DFT results

| crystal | symmetry | theory | resistivity times mean free path along worst axis [×10⁻¹⁶ Ω m²] |
|---|---|---|---|
| La3YP4 | Cmmm | r²SCAN+rVV10 | 617 |